| Crystal | Space group | Case | Method | Result | expt. |
|---|---|---|---|---|---|
| BiAlRuTe₅ (bismuth aluminum ruthenium telluride) | Pmn2₁ | - | PET-MAD, harmonic, at constant volume, on a structure that the potential relaxed and DFT didn't | harmonic heat capacity at 298 K by a learned potential 190.4 J/(mol K) | - |
| Y₂RuSi (yttrium ruthenium silicide) | Amm2 | - | PBEsol+DMFT | electronic heat capacity coefficient γ 5.900 mJ/(mol K²) | - |
| SrYMgIn | F-43m | - | r²SCAN | energy above hull 89 meV/atom; cohesive energy 2.82 eV/atom; states at Fermi level 0.54 per eV per atom; unenhanced Sommerfeld coefficient 5.08 mJ/(mol K²); density 4.36 g/cm³ | - |
| Mg₆CoO₈ (magnesium cobalt oxide) | Fm3̄m | - | r²SCAN+U | isochoric heat capacity (50 K) 9 J/(mol K); isochoric heat capacity (100 K) 60 J/(mol K); isochoric heat capacity (200 K) 194 J/(mol K); isochoric heat capacity (298 K) 270 J/(mol K); isochoric heat capacity (600 K) 344 J/(mol K); isochoric heat capacity (1000 K) 363 J/(mol K) | - |
| AcSb (actinium antimonide) | Fm3̄m | - | r²SCAN+rVV10 | energy above hull 0.0 meV/atom; cohesive energy 4.82 eV/atom; states at Fermi level 0.02 per eV per atom; unenhanced Sommerfeld coefficient 0.10 mJ/(mol K²); density 7.46 g/cm³; formation energy with spin-orbit coupling -1.502 eV/atom | - |
| β-barium orthotitanate (Ba2TiO4) | - | - | r²SCAN | density at 300 K 5.09 g/cm³; static bulk modulus 69 GPa; bulk modulus at 0 K 68 GPa; bulk modulus at 300 K 66 GPa; heat capacity at constant pressure at 300 K 145.6 J/(mol K); specific heat at 300 K 0.377 J/(g K) | density 5.3 g/cm³ (pycnometric), heat capacity 36.48 cal/(mol K) (298 K) |
| pyrochlore calcium pyroantimonate (Ca2Sb2O7) | - | - | r²SCAN | vibrational entropy (50 K) 7 J/(mol K); vibrational entropy (100 K) 38 J/(mol K); vibrational entropy (200 K) 121 J/(mol K); vibrational entropy (298 K) 195 J/(mol K); vibrational entropy (600 K) 358 J/(mol K); vibrational entropy (1000 K) 491 J/(mol K) | - |
| Au₄In₂SnBi intermetallic | Fmmm | - | r²SCAN | energy above hull 65 meV/atom; cohesive energy 3.12 eV/atom; states at Fermi level 0.38 per eV per atom; unenhanced Sommerfeld coefficient 7.28 mJ/(mol K²); density 11.82 g/cm³; formation energy with spin-orbit coupling -0.101 eV/atom | - |
| Nb₄WIr₅ intermetallic | P4/mmm | - | r²SCAN | energy above hull 25 meV/atom; cohesive energy 7.46 eV/atom; states at Fermi level 0.74 per eV per atom; unenhanced Sommerfeld coefficient 17.5 mJ/(mol K²); density 16.1 g/cm³; formation energy with spin-orbit coupling -0.522 eV/atom | - |
| RuIr3Ga4 | Pmmm | - | r²SCAN | energy above hull 6 meV/atom; cohesive energy 5.34 eV/atom; states at Fermi level 0.18 per eV per atom; unenhanced Sommerfeld coefficient 3.28 mJ/(mol K²); density 14.49 g/cm³; formation energy with spin-orbit coupling -0.445 eV/atom | - |
| Mn3Ge2 | R-3m | (10-11) surface, 4.2 Å film | PBEsol+DMFT | electronic heat capacity coefficient γ 39.350 mJ/(mol K²) | - |
| La3Cu2AmO8 | P4mm | - | r²SCAN | energy above hull 12 meV/atom; cohesive energy 5.99 eV/atom; states at Fermi level 0.30 per eV per atom; unenhanced Sommerfeld coefficient 9.8 mJ/(mol K²); density 7.78 g/cm³; formation energy with spin-orbit coupling -2.828 eV/atom | - |
| Gd₂Pd₂O₅ (gadolinium palladium oxide) | P4₂/m | - | r²SCAN | vibrational entropy (50 K) 16.2 J/(mol K); vibrational entropy (100 K) 55.8 J/(mol K); vibrational entropy (200 K) 135.9 J/(mol K); vibrational entropy (298 K) 201.6 J/(mol K); vibrational entropy (600 K) 340.2 J/(mol K); vibrational entropy (1000 K) 450.0 J/(mol K) | - |
| Hf₅ZrZn₄ intermetallic | P4/mmm | - | r²SCAN | energy above hull 56 meV/atom; cohesive energy 4.52 eV/atom; states at Fermi level 0.47 per eV per atom; unenhanced Sommerfeld coefficient 11.2 mJ/(mol K²); density 11.02 g/cm³; formation energy with spin-orbit coupling -0.185 eV/atom | - |
| Ta₅Nb₄Rh₂ intermetallic | C2/m | - | r²SCAN | energy above hull 46 meV/atom; cohesive energy 7.17 eV/atom; states at Fermi level 0.56 per eV per atom; unenhanced Sommerfeld coefficient 14.4 mJ/(mol K²); density 13.02 g/cm³; formation energy with spin-orbit coupling -0.225 eV/atom | - |
| TiZnGa2 | C2/m | - | PBEsol+DMFT | electronic heat capacity coefficient γ 2.960 mJ/(mol K²) | - |
| vanadium monoxide (VO) | P4/nmm | [100], [001] shear strain component = +2.25% | PBEsol+DMFT | electronic heat capacity coefficient γ 5.612 mJ/(mol K²) | - |
| HfTiCr₄ intermetallic | F4̄3m | (1+1) SL | PBEsol+DMFT | electronic heat capacity coefficient γ 9.276 mJ/(mol K²) | - |
| MnPd₁₂Au₅ intermetallic | C2/m | - | r²SCAN | energy above hull 7 meV/atom; cohesive energy 4.01 eV/atom; states at Fermi level 0.93 per eV per atom; unenhanced Sommerfeld coefficient 39.2 mJ/(mol K²); density 13.68 g/cm³; formation energy with spin-orbit coupling -0.150 eV/atom | - |
| Y₆Ru₅Pt intermetallic | Immm | - | r²SCAN | energy above hull 20 meV/atom; cohesive energy 5.64 eV/atom; states at Fermi level 0.50 per eV per atom; unenhanced Sommerfeld coefficient 14.2 mJ/(mol K²); density 8.65 g/cm³; formation energy with spin-orbit coupling -0.473 eV/atom | - |
| ScMg3Cu8 | R3m | - | r²SCAN | energy above hull 5 meV/atom; cohesive energy 3.53 eV/atom; states at Fermi level 0.55 per eV per atom; unenhanced Sommerfeld coefficient 15.5 mJ/(mol K²); density 6.11 g/cm³ | - |
| RuP2O7 | P-1 | - | r²SCAN | isochoric heat capacity (50 K) 18 J/(mol K); isochoric heat capacity (100 K) 55 J/(mol K); isochoric heat capacity (200 K) 115 J/(mol K); isochoric heat capacity (298 K) 155 J/(mol K); isochoric heat capacity (600 K) 212 J/(mol K); isochoric heat capacity (1000 K) 234 J/(mol K) | - |
| defect chalcopyrite ZnGa2Te4 | I-4 | - | r²SCAN+rVV10, harmonic, at constant volume | harmonic heat capacity at 298 K by r2SCAN 168.0 J/(mol K) | ZnGa2Te4 (phase not stated): heat capacity 174.8 J/(mol K) (300 K, smoothed values) |
| MgAu3Ga | Pmmn | - | r²SCAN | energy above hull 66 meV/atom; cohesive energy 3.28 eV/atom; states at Fermi level 0.32 per eV per atom; unenhanced Sommerfeld coefficient 3.80 mJ/(mol K²); density 12.47 g/cm³; formation energy with spin-orbit coupling -0.327 eV/atom | - |
| SrCaRu₂O₆ (strontium calcium ruthenium oxide) | P4/mmm | - | PBEsol+DMFT | electronic heat capacity coefficient γ 69.27 mJ/(mol K²) | - |
| CeZn₅ intermetallic | P6/mmm | - | r²SCAN | energy above hull 0.0 meV/atom; cohesive energy 2.21 eV/atom; states at Fermi level 0.40 per eV per atom; unenhanced Sommerfeld coefficient 5.70 mJ/(mol K²); density 7.41 g/cm³ | - |
| Sr3Y4O9 | R3 | - | r²SCAN+rVV10, harmonic | ratio of the lowest phonon gap's upper edge to its lower (1 if there is no gap) by r2SCAN 1.04; zero-point energy by r2SCAN 51.8 meV per atom; vibrational entropy at 298 K by r2SCAN 387 J/(mol K) | - |
| Co2Ni13 | P-1 | - | r²SCAN | energy above hull 8 meV/atom; cohesive energy 4.66 eV/atom; states at Fermi level 1.03 per eV per atom; unenhanced Sommerfeld coefficient 36.5 mJ/(mol K²); density 9.26 g/cm³ | - |
| HfCr₄Al intermetallic | F4̄3m | - | r²SCAN | energy above hull 289 meV/atom; cohesive energy 3.85 eV/atom; states at Fermi level 1.05 per eV per atom; unenhanced Sommerfeld coefficient 14.94 mJ/(mol K²); density 7.49 g/cm³; formation energy with spin-orbit coupling 0.130 eV/atom | - |
| RuB4 | P42/nmc | - | a learned potential, harmonic, at constant volume, without any electrons' part, on a structure that the potential relaxed and DFT didn't | harmonic heat capacity at 298 K by a learned potential 75.5 J/(mol K) | - |
| Ba₂Ag₂Au₄Al intermetallic | I4/mmm | - | r²SCAN | energy above hull 112 meV/atom; cohesive energy 3.51 eV/atom; states at Fermi level 0.33 per eV per atom; unenhanced Sommerfeld coefficient 7.02 mJ/(mol K²); density 9.90 g/cm³; formation energy with spin-orbit coupling -0.479 eV/atom | - |
| LuNbC₂ (lutetium niobium carbide) | R3̄m | - | PBEsol, harmonic | ratio of the lowest phonon gap's upper edge to its lower (1 if there is no gap) by PBEsol 1.48; zero-point energy by PBEsol 67.2 meV per atom; vibrational entropy at 298 K by PBEsol 75.6 J/(mol K) | - |